With r2SCAN+U, we obtain for rhombohedral NiSc₂SnO₆ (R3) a bulk over shear modulus of 2.36, a longitudinal sound speed of 7.39 km/s, a transverse sound speed of 3.85 km/s, a mean sound speed of 4.31 km/s, a Debye temperature of 569 K and a minimum lattice thermal conductivity of 1.7 W/(m K).
With r2SCAN+rVV10, we obtain for triclinic C₁₂H₁₇ClN₂OS (P1̄) a bulk over shear modulus of 2.69, a longitudinal sound speed of 3.55 km/s, a transverse sound speed of 1.77 km/s, a mean sound speed of 1.98 km/s, a Debye temperature of 282 K and a minimum lattice thermal conductivity of 0.90 W/(m K).
With r2SCAN+U, we obtain for CaNi2RuO6 (R3) a bulk over shear modulus of 2.53, a longitudinal sound speed of 6.57 km/s, a transverse sound speed of 3.35 km/s, a mean sound speed of 3.75 km/s, a Debye temperature of 504 K and a minimum lattice thermal conductivity of 1.5 W/(m K).
Calculations on monoclinic Ca₂Mg₃Si₄ (C2/m) with DFT (r2SCAN) (remark: metallic, and in good metals electrons carry most of the heat) yield a bulk over shear modulus of 1.68, a longitudinal sound speed of 6.74 km/s, a transverse sound speed of 3.88 km/s, a mean sound speed of 4.31 km/s, a Debye temperature of 462 K and a minimum lattice thermal conductivity of 1.0 W/(m K).
Calculations on monoclinic CoSi (cobalt monosilicide) (C2/m) with DFT (r2SCAN) (remark: metallic, and in good metals electrons carry most of the heat) yield a bulk over shear modulus of 1.92, a longitudinal sound speed of 7.59 km/s, a transverse sound speed of 4.21 km/s, a mean sound speed of 4.69 km/s, a Debye temperature of 636 K and a minimum lattice thermal conductivity of 1.8 W/(m K). Experiment gives CoSi (phase not stated) a Debye temperature of 625 K (from elastic constants, calculated from measured elastic constants).
Calculations on hexagonal Zr₃Co₂In₃ (P6̄2m) with DFT (r2SCAN) (remark: metallic, and in good metals electrons carry most of the heat) yield a bulk over shear modulus of 1.77, a longitudinal sound speed of 5.00 km/s, a transverse sound speed of 2.83 km/s, a mean sound speed of 3.15 km/s, a Debye temperature of 351 K and a minimum lattice thermal conductivity of 0.83 W/(m K).
Calculations on Rh3Ir7 (C2/m) with DFT (r2SCAN) (remark: metallic, and in good metals electrons carry most of the heat) yield a bulk over shear modulus of 1.62, a longitudinal sound speed of 5.72 km/s, a transverse sound speed of 3.32 km/s, a mean sound speed of 3.69 km/s, a Debye temperature of 455 K and a minimum lattice thermal conductivity of 1.2 W/(m K).
With DFT (r2SCAN), we obtain for La5Ge4 (Pnma) (remark: metallic, and in good metals electrons carry most of the heat) a bulk over shear modulus of 2.09, a longitudinal sound speed of 3.83 km/s, a transverse sound speed of 2.07 km/s, a mean sound speed of 2.31 km/s, a Debye temperature of 224 K and a minimum lattice thermal conductivity of 0.47 W/(m K).